First-principles data

DFT (r2SCAN) predicts that CaSnS2 (P4/mmm, No. 123) has an average volume per atom of 23.9 A^3/atom. DFT (r2SCAN) gives Fe3Ni4Ir (C2/m, No. 12) an on-site magnetic moment m_Ir of 0.73 μB. r2SCAN+rVV10 gives Tb3Zn2 (I4/mmm, No. 139) a shear modulus G of 32 GPa and a Young's modulus of 81 GPa. DFT (r2SCAN) gives Pt2NiSi2 (P3m1, No. 156) an average volume per atom of 15.5 A^3/atom. DFT (r2SCAN) predicts that CrFeAs4 (P2/m) has a shear modulus G of 83.1 GPa, a Young's modulus of 198 GPa, a Poisson's ratio σ of 0.19, a calculated density of 6.86 g cm⁻³, a bulk modulus (K) of 105 GPa and a universal anisotropy index A^U of 0.57. r2SCAN+rVV10 gives Tc(HF2)F4 (P-1, No. 2) a μ_0M_s of 0.25 T. r2SCAN+rVV10 predicts that ZnInCl5 (C2/c) has an average volume per atom of 26.1 A^3/atom. DFT (r2SCAN) gives AgSn2 (Fm-3m, No. 225) (-1.6% (111) biaxial strain) an average volume per atom of 25.8 A^3/atom. r2SCAN+rVV10 predicts that RbInS2 (I4/mcm, No. 140) has a magnitude of the In quadrupole coupling constant of 124 MHz, a highest In NQR frequency of 20.7 MHz, an EFG Vzz (S) of -10.2 ×10²¹ V/m², an asymmetry parameter η of the S EFG tensor of 0.57, a magnitude of the S quadrupole coupling constant of 17.1 MHz and a highest S NQR frequency of 8.97 MHz. DFT (r2SCAN) predicts that Mg3Ag2Au2 (C2/m, No. 12) has a PDOS(EF) of silver 4d orbitals per eV per atom of Ag of 0.029 and a PDOS(EF) of gold 5d orbitals per eV per atom of Au of 0.047. DFT (r2SCAN) gives KLaTiO4 (P4/nmm, No. 129) a 11 component of the elastic stiffness tensor in Voigt notation of 202 GPa, a 12 component of the elastic stiffness tensor in Voigt notation of 56.4 GPa, a 13 component of the elastic stiffness tensor in Voigt notation of 73.5 GPa, a 33 component of the elastic stiffness tensor in Voigt notation of 128 GPa, a 44 component of the elastic stiffness tensor in Voigt notation of 35.7 GPa and a 66 component of the elastic stiffness tensor in Voigt notation of 81.6 GPa. DFT (r2SCAN) predicts that ordered Sr0.25Ca0.75Al2 (R3m, No. 160) has an EFG Vzz (Sr) of -0.23 ×10²¹ V/m², an asymmetry parameter η of the Sr EFG tensor of 0.00, a magnitude of the Sr quadrupole coupling constant of 1.68 MHz and a highest Sr NQR frequency of 0.281 MHz. optB88-vdW predicts that α-WCl6 has a calculated electronic band gap of 1.57 eV. r2SCAN+rVV10 predicts that Sr2YScSe4 (P2/m, No. 10) has a width of the hyperbolic region of 0.00 eV and a mean interband ε″ (800–2500 nm) of 4.0. DFT (r2SCAN) predicts that half-Heusler TmPdSb has a formation energy from the elements of -1.03 eV atom⁻¹. DFT (r2SCAN) predicts that Y3MnGaS7 (P63, No. 173) has a valence-band separation Ev1 − Ev2 within the VBM spin channel of 0.00 eV. r2SCAN+rVV10 predicts that YSBr (Pmmn, No. 59) has a hole effective mass along the b axis of 0.27 m_0, an effective mass of holes in the a direction of 1.0 m_0 and a hole effective mass along c of 15 m_0. DFT (r2SCAN) gives Ba2Pd5Ge4 (Cmce, No. 64) an EFG Vzz (Ba) of 12.6 ×10²¹ V/m², an asymmetry parameter η of the Ba EFG tensor of 0.87, a magnitude of the Ba quadrupole coupling constant of 71.8 MHz, a highest Ba NQR frequency of 40.2 MHz, an EFG Vzz (Ge) of 8.12 ×10²¹ V/m² and an asymmetry parameter η of the Ge EFG tensor of 0.23. DFT (r2SCAN) predicts that PbSO3 (Pnma, No. 62) has a wavenumber of the highest-lying longitudinal polar phonon of 1011 cm^-1. DFT (LDA) gives a Cl substitutional on S (Cl_{S}) (site 3 of 7) in P2S7 (P-1, No. 2) (1 out of 28) a net spin magnetic moment per cell of 1 μB and a maximum atom-resolved spin moment of 0.592 μB. DFT (r2SCAN) predicts that AcCrPoO6 (P-31c, No. 163) has a mean Cr spin magnetic moment including the spin polarization it induces of 2.79 μB. DFT (PBEsol) predicts that ZnPd2Ag (Fm-3m, No. 225) (fixed MgPd2Ag cell) has a density of states within about 0.2 eV of the Fermi energy of 0.208 states/eV per atom and an average electron speed at the Fermi level of 8.806 10⁵ m/s. DFT (r2SCAN) gives Pd2AgAl8 (C2/m, No. 12) a perceptual lightness L* of 84, a CIELAB a* of -1, a b* value of -2 and a C* (CIELAB color) of 2. r2SCAN+U gives Rb2Ni(H2P2O7)2·2H2O (P-1, No. 2) an incompressibility of 24 GPa. DFT (r2SCAN) predicts that Cs2Au2Hg (C2/c) has a CBM effective mass of 0.69 m_0. r2SCAN+rVV10 predicts that Ga4BiSb2Te (I-42m) has a width of the hyperbolic region of 0.00 eV and a mean interband ε″ (800–2500 nm) of 4.6. DFT (r2SCAN) predicts that AcHS (P63/mmc, No. 194) has a frequency of the highest phonon mode of 1170 cm^-1, a frequency of the highest longitudinal optical (LO) mode at the Γ point of 1170 cm^-1, a phonon band centre of 409 cm^-1, a Debye temperature θD from the average phonon frequency of 784 K, a width of the largest phonon bandgap of 339 cm^-1 and a zero-point energy correction of 76.0 meV atom⁻¹. DFT (r2SCAN) gives Sr2Pd4Zn3Ga (P-4m2, No. 115) a number of 4d electrons per palladium atom in filled states of 9.6, a Pd 4d-band center vs. EF (occupied states) of -3.18 eV, a number of 3d electrons per zinc atom in filled states of 10, a Zn 3d-band center vs. EF (occupied states) of -7.34 eV, a number of 4s electrons per gallium atom in filled states of 1.5 and a Ga 4s-band center vs. EF (occupied states) of -6.28 eV. DFT (r2SCAN) predicts that Mn5Co6Ga (Cmmm, No. 65) has a Bader partial charge averaged over Mn sites of 0.49 e, a Bader partial charge averaged over Co sites of -0.44 e and a Bader partial charge averaged over Ga sites of 0.21 e. r2SCAN+rVV10 predicts that NaLiScCl5 (C2/c, No. 15) has a formation energy from the elements of -2.29 eV atom⁻¹. DFT (r2SCAN) predicts that LaAgAl3 (Cmcm) has a 44 component of the elastic stiffness tensor in Voigt notation of 54.9 GPa, a 55 component of the elastic stiffness tensor in Voigt notation of 52.3 GPa and a 66 component of the elastic stiffness tensor in Voigt notation of 54.7 GPa. DFT (r2SCAN) predicts that Sc4NiGa (P21/m, No. 11) has a 450 nm reflectance of 45 %, a 550 nm reflectance of 47 %, a 633 nm reflectance of 52 % and a 650 nm reflectance of 52 %.